Within r2SCAN+rVV10 with HSE06 band edges, a hydrogen interstitial in tin(IV) sulfide (SnS2) (No. 166) (under the most favorable growth conditions for the defect) (remark: further charges may be stable) is found to have a formation energy with Fermi level in mid gap of 0.61 eV.

Within r2SCAN with HSE06 band edges, fluorine on the oxygen site in O9P2Ti2 (No. 2) (2i site, fractional coordinates 0.25, 1.0, 0.11, growth regime where this defect forms most readily) (remark: further charges may be stable) is found to have a formation energy with Fermi level in mid gap of -0.47 eV.